Computed values

[r2SCAN] ZnGeF6 [R-3], at 300 K: third-order anharmonic force in classically sampled thermal configurations as a percent of the harmonic force = 16, four-phonon percentage of the total scattering rate of heat-carrying phonons = 11, tunnelling contribution as a percentage of thermal conductivity = 6
[r2SCAN] CdZn3Se4 [P-43m, No. 215], at 300 K: third-order anharmonic force in classically sampled thermal configurations as a percent of the harmonic force = 21, four-phonon percentage of the total scattering rate of heat-carrying phonons = 15, tunnelling contribution as a percentage of thermal conductivity = 2
[r2SCAN+U] Fe3Si2O8 [P21/c], at 300 K: third-order anharmonic force in classically sampled thermal configurations as a percent of the harmonic force = 14, four-phonon percentage of the total scattering rate of heat-carrying phonons = 4, tunnelling contribution as a percentage of thermal conductivity = 7
[r2SCAN] Cu2CdSiTe2S2 [Fmm2, No. 42], at 300 K: third-order anharmonic force in classically sampled thermal configurations as a percent of the harmonic force = 21, four-phonon percentage of the total scattering rate of heat-carrying phonons = 15, tunnelling contribution as a percentage of thermal conductivity = 4
[r2SCAN] MoFeSi [F-43m, No. 216], at 600 K: third-order anharmonic force in classically sampled thermal configurations as a percent of the harmonic force = 14, four-phonon percentage of the total scattering rate of heat-carrying phonons = 4, tunnelling contribution as a percentage of thermal conductivity = 0.00
[r2SCAN] WAl5 [P6322, No. 182], at 300 K: third-order anharmonic force in classically sampled thermal configurations as a percent of the harmonic force = 13, four-phonon percentage of the total scattering rate of heat-carrying phonons = 3, tunnelling contribution as a percentage of thermal conductivity = 3
[r2SCAN] GaRhS3 [Pnma, No. 62], at 600 K: third-order anharmonic force in classically sampled thermal configurations as a percent of the harmonic force = 21, four-phonon percentage of the total scattering rate of heat-carrying phonons = 10, tunnelling contribution as a percentage of thermal conductivity = 1
[r2SCAN+U] mariinskite (BeCr2O4), at 600 K: third-order anharmonic force in classically sampled thermal configurations as a percent of the harmonic force = 19, four-phonon percentage of the total scattering rate of heat-carrying phonons = 4, tunnelling contribution as a percentage of thermal conductivity = 3
[r2SCAN] kappa-Ga2O3 [Pna21, No. 33], at 300 K: third-order anharmonic force in classically sampled thermal configurations as a percent of the harmonic force = 14, four-phonon percentage of the total scattering rate of heat-carrying phonons = 21, tunnelling contribution as a percentage of thermal conductivity = 28
[r2SCAN] alpha-Zn3(PO4)2 [C2/c], at 600 K: third-order anharmonic force in classically sampled thermal configurations as a percent of the harmonic force = 21, four-phonon percentage of the total scattering rate of heat-carrying phonons = 41, tunnelling contribution as a percentage of thermal conductivity = 40
[r2SCAN] MgGa2SiN4 [I-42m, No. 121], at 600 K: third-order anharmonic force in classically sampled thermal configurations as a percent of the harmonic force = 19, four-phonon percentage of the total scattering rate of heat-carrying phonons = 5, tunnelling contribution as a percentage of thermal conductivity = 1
[r2SCAN+rVV10] Ca4Sb2Te [I-42d], at 300 K: third-order anharmonic force in classically sampled thermal configurations as a percent of the harmonic force = 18, four-phonon percentage of the total scattering rate of heat-carrying phonons = 5, tunnelling contribution as a percentage of thermal conductivity = 12
[r2SCAN] HfPN3 [C2/c, No. 15], at 300 K: third-order anharmonic force in classically sampled thermal configurations as a percent of the harmonic force = 12, four-phonon percentage of the total scattering rate of heat-carrying phonons = 9, tunnelling contribution as a percentage of thermal conductivity = 5
[r2SCAN] SrGa4S7 [Pmn21, No. 31], at 600 K: third-order anharmonic force in classically sampled thermal configurations as a percent of the harmonic force = 25, four-phonon percentage of the total scattering rate of heat-carrying phonons = 24, tunnelling contribution as a percentage of thermal conductivity = 41
[r2SCAN+rVV10] MgCd3Te4 [P-43m, No. 215], at 300 K: third-order anharmonic force in classically sampled thermal configurations as a percent of the harmonic force = 23, four-phonon percentage of the total scattering rate of heat-carrying phonons = 30, tunnelling contribution as a percentage of thermal conductivity = 2
[r2SCAN] BeAlSiO4(OH) [P21/c, No. 14], at 300 K: third-order anharmonic force in classically sampled thermal configurations as a percent of the harmonic force = 12
[r2SCAN+U] Ba4NiSbO8 [Cmmm, No. 65], at 300 K: third-order anharmonic force in classically sampled thermal configurations as a percent of the harmonic force = 17, four-phonon percentage of the total scattering rate of heat-carrying phonons = 5, tunnelling contribution as a percentage of thermal conductivity = 5
[r2SCAN] BaGa4O7 [P63/m, No. 176], at 600 K: third-order anharmonic force in classically sampled thermal configurations as a percent of the harmonic force = 23, four-phonon percentage of the total scattering rate of heat-carrying phonons = 11, tunnelling contribution as a percentage of thermal conductivity = 18
[r2SCAN+U] Zn2Cr3O8 [P63mc], at 600 K: third-order anharmonic force in classically sampled thermal configurations as a percent of the harmonic force = 21, four-phonon percentage of the total scattering rate of heat-carrying phonons = 11, tunnelling contribution as a percentage of thermal conductivity = 19
[r2SCAN] Y2O2(CN2) [P-3m1, No. 164], at 300 K: third-order anharmonic force in classically sampled thermal configurations as a percent of the harmonic force = 16, four-phonon percentage of the total scattering rate of heat-carrying phonons = 17, tunnelling contribution as a percentage of thermal conductivity = 3
[r2SCAN+rVV10] K2CaZrSe4 [P2/m], at 600 K: third-order anharmonic force in classically sampled thermal configurations as a percent of the harmonic force = 29, four-phonon percentage of the total scattering rate of heat-carrying phonons = 17, tunnelling contribution as a percentage of thermal conductivity = 21
[r2SCAN+rVV10] Sr2VS4 [Pnn2, No. 34], at 300 K: third-order anharmonic force in classically sampled thermal configurations as a percent of the harmonic force = 19, four-phonon percentage of the total scattering rate of heat-carrying phonons = 12, tunnelling contribution as a percentage of thermal conductivity = 33
[r2SCAN] ZnSeO4·H2O [C2/c, No. 15], at 300 K: third-order anharmonic force in classically sampled thermal configurations as a percent of the harmonic force = 18
[r2SCAN] ZnInGaS4 [I-4, No. 82], at 300 K: third-order anharmonic force in classically sampled thermal configurations as a percent of the harmonic force = 19, four-phonon percentage of the total scattering rate of heat-carrying phonons = 10, tunnelling contribution as a percentage of thermal conductivity = 1
[r2SCAN] Y2Ge2O7 [P43212], at 300 K: third-order anharmonic force in classically sampled thermal configurations as a percent of the harmonic force = 15, four-phonon percentage of the total scattering rate of heat-carrying phonons = 9, tunnelling contribution as a percentage of thermal conductivity = 14
[r2SCAN+rVV10] Sr2CaSe3 [Immm, No. 71], at 300 K: third-order anharmonic force in classically sampled thermal configurations as a percent of the harmonic force = 18, four-phonon percentage of the total scattering rate of heat-carrying phonons = 12, tunnelling contribution as a percentage of thermal conductivity = 2
[r2SCAN] SrCuSi4O10 [P4/ncc], at 300 K: third-order anharmonic force in classically sampled thermal configurations as a percent of the harmonic force = 13
[r2SCAN+U] Mg3Ni5O8 [R-3m, No. 166], at 300 K: third-order anharmonic force in classically sampled thermal configurations as a percent of the harmonic force = 16, four-phonon percentage of the total scattering rate of heat-carrying phonons = 4
[r2SCAN+rVV10] CrZr3S8 [R-3m], at 600 K: third-order anharmonic force in classically sampled thermal configurations as a percent of the harmonic force = 27, four-phonon percentage of the total scattering rate of heat-carrying phonons = 15, tunnelling contribution as a percentage of thermal conductivity = 9
[r2SCAN] Nd3NiAlS7 [P63, No. 173], at 600 K: third-order anharmonic force in classically sampled thermal configurations as a percent of the harmonic force = 25, four-phonon percentage of the total scattering rate of heat-carrying phonons = 8, tunnelling contribution as a percentage of thermal conductivity = 26
[r2SCAN] MgZn3S4 [I-42m, No. 121], at 300 K: third-order anharmonic force in classically sampled thermal configurations as a percent of the harmonic force = 21, four-phonon percentage of the total scattering rate of heat-carrying phonons = 12, tunnelling contribution as a percentage of thermal conductivity = 1
[r2SCAN+rVV10] gamma-InSe [R3m], at 300 K: third-order anharmonic force in classically sampled thermal configurations as a percent of the harmonic force = 19, four-phonon percentage of the total scattering rate of heat-carrying phonons = 15, tunnelling contribution as a percentage of thermal conductivity = 0.00